Calculated properties

crystal  space group  theory  result
Ti4TaC5  #87  DFT-r2SCAN  elastic stiffness constant C16 4.9 GPa
VCrB3  #63  DFT-r2SCAN  elastic stiffness constant C44 245 GPa; elastic stiffness constant C55 215 GPa; elastic stiffness constant C66 189 GPa